{"compound": "magnesium nitride", "space_group": "#164", "method": "r²SCAN", "atomic volume [Å^3/atom]": 11.4}
{"compound": "URhPtGaSi", "space_group": "#129", "method": "r²SCAN", "ΔEf [eV/atom]": -0.94}
{"compound": "Zr3Pt3Sb4", "space_group": "#220", "method": "HSE", "computed VBM–CBM gap [eV]": 1.10}
{"compound": "AcBeSnH", "space_group": "#156", "method": "r²SCAN", "atomic volume [Å^3/atom]": 19.9}